Simulation summary

Crystal	Symmetry	Case	Functional	Remark	Result
Ba2CdZnO2S2	#156	(11-20) surface, 6.1 Å film	HISS	-	surface electron affinity χ 1.83 eV
In3GaS3Se3	R3	-	r²SCAN	-	E_form -0.64 eV/atom
NaLaO2 (sodium lanthanum oxide)	#160	-	GGA-PBEsol	-	E_form -2.62 eV/atom
MgYIn	#157	point defect Cd(Mg), 1 in 9	SOGGA	-	average DOS within approximately ±0.4 eV of the Fermi level 0.343 states/eV per atom
Cs2RbK3Br6	C2/m	-	r2SCAN+rVV10	-	E_hull 25 meV per atom; E_coh 3.15 eV/atom; theoretical density 3.31 g/cm3
Nb3VO8	P-4m2	wavelength: 633, thickness: 10	r2SCAN, from the optical spectrum	-	ħω_p (Drude) 1.98 eV
Hf3Rh2Cu	#123	-	r²SCAN	-	Rh-site Vzz -2.48 ×10²¹ V/m²; asymmetry parameter η of the Rh EFG tensor 0.00; Cu-site Vzz 1.77 ×10²¹ V/m²; asymmetry parameter η of the Cu EFG tensor 0.00; Cu quadrupolar coupling constant CQ (absolute value) 9.41 MHz; highest NQR transition frequency for Cu 4.71 MHz
Ag8Ga6Sn	#148	-	r²SCAN	-	mean net atomic charge of Ag from Bader analysis -0.18 e; mean net atomic charge of Ga from Bader analysis 0.19 e; mean net atomic charge of Sn from Bader analysis 0.34 e
In2SeS	#187	-	PET-OMAD-S+D3(BJ) (machine-learned potential)	without LO-TO splitting	top zone-centre optical mode 284 cm-1
C0.967Sn0.033	#227	substitutionally disordered alloy	HSE	-	calculated band gap 3.58 eV
Zr3Fe	Pnma	-	r²SCAN	-	net spin moment 0.00 Bohr magnetons per atom
PuAm4O10	#139	-	r²SCAN	-	net spin moment 1.60 Bohr magnetons per atom
LaAg2IrO6	P21/c	193Ir Mössbauer spectrum	r²SCAN	-	chemical isomer shift of Ir relative to iridium metal 1.06 mm/s
Au2ZrSn	#139	-	r²SCAN	-	ε″ (interband, 0.5 eV) 26; ε″ (interband, 0.75 eV) 27; ε″ (interband, 1 eV) 27; ε″ (interband, 1.25 eV) 28; ε″ (interband, 1.5 eV) 24; ε″ (interband, 2 eV) 28
YSe (yttrium monoselenide)	#225	on the lattice of YPo	HSE	-	calculated band gap 0.00 eV
Sc4GeSe3	#139	-	r2SCAN+rVV10	-	mean atomic volume 20.3 A^3/atom
1T-rhodium ditelluride	#164	-	r2SCAN+rVV10	-	mean net atomic charge of Rh from Bader analysis -0.22 e; mean net atomic charge of Te from Bader analysis 0.11 e
V6Fe5Co	Immm	-	r²SCAN	-	mean atomic volume 12.4 A^3/atom
AlOF (aluminum fluoride oxide)	#65	-	r²SCAN	-	theoretical density 3.69 g/cm3; E_compound − E_competing phases 114 meV per atom; E_coh 5.88 eV/atom
Tb2Ni2In	#65	-	r²SCAN	-	average Bader volume of Tb 17.8 Å^3; average Bader volume of Ni 18.0 Å^3; average Bader volume of In 30.0 Å^3
LiScS2	#141	-	GGA-PBEsol	-	calculated band gap 1.11 eV
La2NiRh2Si3	Amm2	-	r²SCAN	-	worst-axis ρ0λ 25.6 ×10⁻¹⁶ Ω m²
Hg3ZnSe4	#38	at 2 GPa	Stillinger-Weber (force field)	-	mean atomic volume 25.8 A^3/atom
Fe5Zn2Ga	#139	-	r²SCAN	-	reflectivity at 450 nm 55 %; reflectivity at 550 nm 59 %; reflectivity at 633 nm 62 %; reflectivity at 650 nm 62 %